First-principles data

hexagonal BaIr₃Zn₂ intermetallic (P6/mmm, #191) / DFT-r2SCAN / absolute local spin moment on Ir including SOC 0.00 μ_B / total spin magnetization with SOC 0.00 μB per formula unit
K3CeBi3S8 (R-3m) / r²SCAN+rVV10 / n-type DOS effective mass 23 mₑ / conduction band effective density of states Nc at 300 K 2.7e+21 cm^-3 / splitting between the lowest and second-lowest conduction bands 0.15 eV / hole effective mass 2.1 mₑ / DOS effective mass m*_DOS (holes) 7.3 mₑ / hole effective density of states (Nv) at 300 K 4.9e+20 cm^-3